| Formula | Space group | Theory | Total-energy difference E(nonpolar reference) − E(polar) [meV per atom] |
|---|---|---|---|
| orthorhombic AuAsSe | Pca2_1 | r²SCAN+rVV10 | 125 |